First-principles data

crystal; space group; system; method; remark; result
Ga₄AsP₃; No. 8; -; DFT (r2SCAN); -; "mean linear thermal expansion coefficient at 300 K 4.934 10⁻⁶/K; mean Grüneisen parameter at 300 K 0.704; heat capacity at constant pressure at 300 K 177.36 J/(mol K); entropy at 298.15 K 218.40 J/(mol K)"
Li₃CeU₃Se₈; No. 166; -; r²SCAN+rVV10; -; "cohesive energy 4.86 eV/atom; states at Fermi level 0.38 per eV per atom; unenhanced Sommerfeld coefficient 13.5 mJ/(mol K²); density 6.49 g/cm³; formation energy with spin-orbit coupling -1.592 eV/atom"
Ta3MoN2; P3m1; +1.5% biaxial strain in the (0001) plane; PBEsol+DMFT; -; electronic heat capacity coefficient γ 8.448 mJ/(mol K²)
WRu₃; No. 194; -; DFT (r2SCAN); -; "isochoric heat capacity (50 K) 23.2 J/(mol K); isochoric heat capacity (100 K) 62.0 J/(mol K); isochoric heat capacity (200 K) 87.6 J/(mol K); isochoric heat capacity (298 K) 94.0 J/(mol K); isochoric heat capacity (600 K) 98.4 J/(mol K); isochoric heat capacity (1000 K) 99.2 J/(mol K)"
BaSrAgBi; No. 216; -; r²SCAN+rVV10; -; "isochoric heat capacity (50 K) 71.2 J/(mol K); isochoric heat capacity (100 K) 90.8 J/(mol K); isochoric heat capacity (200 K) 97.6 J/(mol K); isochoric heat capacity (298 K) 98.8 J/(mol K); isochoric heat capacity (600 K) 99.6 J/(mol K); isochoric heat capacity (1000 K) 99.6 J/(mol K)"
amorphous Ge38In9Se53; -; -; r²SCAN+rVV10; a learned potential made the glass; "vibrational entropy at 300 K 4.93 k_B per atom; zero-point energy 25.2 meV/atom"
RuI2Cl; Amm2; -; r²SCAN+rVV10; -; "energy above hull 17 meV/atom; cohesive energy 3.08 eV/atom; states at Fermi level 0.11 per eV per atom; unenhanced Sommerfeld coefficient 1.08 mJ/(mol K²); density 5.40 g/cm³; formation energy with spin-orbit coupling -0.349 eV/atom"
ZnIn8Sn2; C2/m; -; DFT (r2SCAN); -; "cohesive energy 2.40 eV/atom; states at Fermi level 0.39 per eV per atom; unenhanced Sommerfeld coefficient 10.1 mJ/(mol K²); density 7.16 g/cm³; formation energy with spin-orbit coupling 0.072 eV/atom"
K₂Ba₂SCl₄; No. 8; -; PET-MAD, harmonic, on a structure that the potential relaxed and DFT didn't; -; "ratio of the lowest phonon gap's upper edge to its lower (1 if there is no gap) by a learned potential 1; zero-point energy by a learned potential 22.5 meV per atom; vibrational entropy at 298 K by a learned potential 369.9 J/(mol K)"
Ta2Ru3Sn2; R3m; -; DFT (r2SCAN); -; "isochoric heat capacity (50 K) 43.4 J/(mol K); isochoric heat capacity (100 K) 109.9 J/(mol K); isochoric heat capacity (200 K) 153.3 J/(mol K); isochoric heat capacity (298 K) 164.5 J/(mol K); isochoric heat capacity (600 K) 172.2 J/(mol K); isochoric heat capacity (1000 K) 173.6 J/(mol K)"
Ti2MoSi6; C222; -; DFT (r2SCAN); -; "lowest optical phonon at the zone centre (negative if imaginary) 141.6 cm⁻¹; mean linear thermal expansion coefficient at 300 K 7.920 10⁻⁶/K; mean Grüneisen parameter at 300 K 1.571; heat capacity at constant pressure at 300 K 194.67 J/(mol K); entropy at 298.15 K 179.91 J/(mol K)"
HfNi5P2; Immm; -; DFT (r2SCAN); -; "energy above hull 52 meV/atom; cohesive energy 5.20 eV/atom; states at Fermi level 0.70 per eV per atom; unenhanced Sommerfeld coefficient 13.20 mJ/(mol K²); density 9.21 g/cm³; formation energy with spin-orbit coupling -0.648 eV/atom"